Simulation summary

crystal & method & result \\
\hline
Ti2AlN (0001) grown on In4Sn3O12 (001) & r2SCAN+rVV10 & shortest interatomic distance across the interface 1.94 Å; interfacial dipole 0.152 eV \\
P6/mmm TaB2(10-11) on Pnma Ca2Si(001) & r2SCAN+rVV10 & shortest interatomic distance across the interface 2.15 Å; interfacial dipole 1.91 eV \\
Ir (111) grown on AgScO2 (01-12) & r2SCAN+rVV10 & shortest interatomic distance across the interface 2.10 Å; interfacial dipole 1.32 eV \\
TaN (11-20) (P-6m2) grown on ZnO (11-20) & r2SCAN+rVV10 & shortest interatomic distance across the interface 2.01 Å; interfacial dipole 0.327 eV \\
SiC2N4 (111) grown on rhombohedral Al2O3 (0001) & r2SCAN+rVV10 & shortest interatomic distance across the interface 1.64 Å \\
P63/mmc Pr(0001) on P-3m1 La2O3(0001) & r2SCAN+rVV10 & shortest interatomic distance across the interface 2.37 Å; interfacial dipole 1.31 eV \\
Mo3B2 (201) grown on cubic GeTe (110) & r2SCAN+rVV10 & shortest interatomic distance across the interface 2.53 Å; interfacial dipole 0.0436 eV \\
Mo3Ga (100) grown on Bi2Se3O10 (100) & r2SCAN+rVV10 & shortest interatomic distance across the interface 1.82 Å; interfacial dipole -1.85 eV \\
LaS (100) grown on NbP (001) & r2SCAN+rVV10 & shortest interatomic distance across the interface 2.49 Å \\
Pm-3n Nb3Pt(111) on P21/m V2O5(001) & r2SCAN+rVV10 & shortest interatomic distance across the interface 1.94 Å; interfacial dipole -3.27 eV \\
TiN (100) grown on K3Sb (10-10), coincidence cell 4 & r2SCAN+rVV10 & shortest interatomic distance across the interface 2.95 Å; interfacial dipole 0.958 eV \\
Sc3InN (111) grown on 6H SiC (0001)B & r2SCAN+rVV10 & shortest interatomic distance across the interface 1.91 Å; interfacial dipole -0.21 eV \\
Ir2P (100) grown on WS2 (0001) & r2SCAN+rVV10 & shortest interatomic distance across the interface 2.25 Å; interfacial dipole 0.93 eV \\
P42/mnm RuO2(110) on C2/m Lu2Si2O7(010), fit 2 & r2SCAN+rVV10 & shortest interatomic distance across the interface 2.15 Å; interfacial dipole 0.0183 eV \\
ThCl4 (001) grown on Si (100), coincidence cell 2 & r2SCAN+rVV10 & shortest interatomic distance across the interface 2.25 Å; interfacial dipole 0.326 eV \\
SiC (100) (F-43m) grown on InGaAs2 (100) [zincblende (110)] & r2SCAN+rVV10 & shortest interatomic distance across the interface 1.83 Å \\